First-principles data

crystal  symmetry  method  result
Na2CdSiO4  Pc  DFT (r2SCAN)  conventional cell volume (Z = 2) 218.7 Å³
BaCaMo2O8  I-4, No. 82  PET-OMAD-S (machine-learned potential)  conventional cell volume 350.8 Å³; number of formula units Z 2
CdZn2S3  R3m, No. 160  DFT (PBEsol)  conventional cell volume (hexagonal axes) 377.0 Å³; number of atoms in the cell 18; volume per atom 20.94 Å³
Ta2CB  P-3m1, No. 164  SevenNet-l3i5 (machine-learned potential)  conventional cell volume (Z = 2) 99.82 Å³
KTlS  P3m1, No. 156  hybrid DFT (HSE06)  conventional cell volume 98.65 Å³; number of atoms in the cell 3
CdIn2S4  Aem2, No. 39  DFT (r2SCAN)  conventional cell volume (Z = 4) 732.9 Å³
V2Ni3Pd3  Fmmm  MACE-MPA-0 (machine-learned potential)  conventional cell volume 424.5 Å³; number of atoms in the cell 32
Al4SbAs3  P-43m  DFT (PBEsol)  conventional cell volume 195.6 Å³; number of atoms in the cell 8
Mg2Pd3Sn  C2/m, No. 12  hybrid DFT (HSE06)  conventional cell volume (Z = 2) 197.4 Å³
L12 HfIr3  -  revPBE  conventional cell volume (Z = 1) 63.12 Å³
NaClF  I4/mmm, No. 139  BLYP  conventional cell volume (Z = 4) 224.6 Å³
TaSeS  P63mc  r²SCAN+rVV10  conventional cell volume 125.2 Å³; number of formula units Z 2; volume per atom 20.86 Å³